Computed values

| formula | space group | method | remark | result |
|---|---|---|---|---|
| Al2 Ge1 S1 | I-42d | DFT-PBEsol | - | cell volume V 348.8 Å³; number of formula units Z 4 |
| Ba3 O6 Ru1 Sb2 | P-3m1 | MACE-MPA-0 (machine-learned potential) | - | cell volume V 219.5 Å³; number of atoms in the cell 12 |
| Ac4 Be3 O9 | R3 | DFT-r2SCAN | - | cell volume V (hexagonal axes) 674.4 Å³; number of formula units Z 3; volume per atom 14.05 Å³ |
| MgTe | F-43m | AM05 | - | cell volume V 270.5 Å³; number of formula units Z 4 |
| Mg5Ni | P4/mmm | EAM (force field) | doubtful: it relaxed to a cell whose proportions differ from the given one's by over 8% | cell volume V 124.5 Å³; number of atoms in the cell 6 |
| C2 V1 Zr1 | P4/mmm | PW91 | - | cell volume V (4 atoms) 44.53 Å³ |
| Au1 C14 K3 | P2 | DFT-PBEsol | - | cell volume V (Z = 1) 346.5 Å³ |
| O2 Pb1 | Pnnm | DFT-HSE06 | - | cell volume V (Z = 2) 83.18 Å³ |